| Formula | Space group | Functional | Result |
|---|---|---|---|
| AgAl3As2Se2 | #115 | PET-OMAD-S (machine-learned potential) | unit cell volume 187.9 Å³; number of formula units Z 1 |
| Co2Ge2Zr | #139 | r²SCAN | volume of the conventional unit cell (Z = 2) 143.7 Å³; volume per atom 14.37 Å³ |
| Ag2Rb2SeTe | #187 | GGA-PBEsol | cell volume V 186.8 Å³; number of formula units Z 1 |
| L10 PdZn | P4/mmm | LDA | volume of the unit cell (Z = 1) 26.50 Å³ |